{"formula": "cubic LiI", "sg": "Fm-3m, cubic", "xc": "GGA-PBEsol", "conventional cell volume [Å³]": 205.6, "number of formula units Z": 4}
{"formula": "trigonal GeSi6C", "sg": "P3m1, trigonal", "xc": "GFN1-xTB (tight binding)", "unit-cell volume [Å³]": 156.1, "number of formula units Z": 1, "volume per atom [Å³]": 19.52}
{"formula": "BaLaCl4", "sg": "C2/c", "xc": "r2SCAN+rVV10", "unit cell volume (24 atoms) [Å³]": 707.8, "volume per atom [Å³]": 29.49}
{"formula": "α-GaTe", "xc": "PBEsol+D3(BJ)", "conventional cell volume [Å³]": 670.5, "number of formula units Z": 12}